We ran SevenNet-0 (machine-learned potential) on magnesium (space group No. 229) and found that its cell volume (2 atoms) is 45.58 Å³. We ran PET-MAD-S 1.6 (machine-learned potential) on HfZrTiN3 (space group Imm2) and found that its unit cell volume is 134.2 Å³ and its number of atoms in the cell is 12. We ran r2SCAN+rVV10 on BiIn2Se (space group No. 141) and found that its cell volume V (Z = 4) is 437.8 Å³. We ran DFT-PBE on CrCdO2 (space group No. 11) and found that its unit-cell volume (Z = 2) is 120.5 Å³ and its volume per atom is 15.06 Å³.